Calculations on ReGaSi in P4/nmm with HSE06 with spin–orbit coupling yield a Sa (undoped, 300 K) of 586 uV/K, a Sa (undoped, 600 K) of 295 uV/K, a Sa (undoped, 900 K) of 214 uV/K, an intrinsic c-axis thermopower at 300 K of -1247 uV/K, an intrinsic c-axis thermopower at 600 K of -795 uV/K and an intrinsic c-axis thermopower at 900 K of -627 uV/K. With r²SCAN with spin–orbit coupling, we obtain for hole carriers in fresnoite (Ba2TiSi2O8) a Seebeck coefficient S at T = 900 K and doping concentration 1e+18 cm⁻³ of 830 uV/K, a Seebeck coefficient S at T = 900 K and doping concentration 1e+19 cm⁻³ of 632 uV/K, a Seebeck coefficient S at T = 900 K and doping concentration 1e+20 cm⁻³ of 434 uV/K and a Seebeck coefficient S at T = 900 K and doping concentration 1e+21 cm⁻³ of 234 uV/K. With r2SCAN meta-GGA, we obtain for Zr2Rh4NiIr in Cmmm a cell volume per atom of 14.9 Å^3/atom. Calculations on silver niobate in Pbcm with r²SCAN shifted to the HSE06 gap yield a static refractive index n(0) of 2.36, a high-frequency relative permittivity of 5.56, a 589 nm refractive index of 2.46, a long-wavelength birefringence of 0.082, an optical anisotropy Δn (589 nm) of 0.104 and an Abbe number Vd of 16.